DFT results

Mg3Se2S (space group Cc, no. 9) was studied in DFT-r2SCAN, where its optical dielectric constant calculated with r2SCAN equals 4.10.

Within DFT-r2SCAN, KMgSb (space group P4/nmm, no. 129) is found to have an optical dielectric constant calculated with r2SCAN of 6.54.

In experiments on CuInTe2 (I-42d), the electronic permittivity is 9.3. Within DFT-r2SCAN, copper indium telluride (CuInTe2) (space group I-42d, no. 122) is found to have an optical dielectric constant calculated with r2SCAN of 11.76.

Within DFT-r2SCAN, In24Al7SbN32 (space group P1) is found to have an optical dielectric constant calculated with r2SCAN of 7.33.

Within DFT-r2SCAN, SbI3Br2Cl6 (space group P-1, no. 2) is found to have an optical dielectric constant calculated with r2SCAN of 4.57.

Rb2TaSbO6 (space group Fm-3m, no. 225) was studied in DFT-r2SCAN, where its optical dielectric constant calculated with r2SCAN equals 4.46.

orthorhombic indium monosulfide (space group Pnnm, no. 58) was studied in DFT-r2SCAN, where its optical dielectric constant calculated with r2SCAN equals 8.39.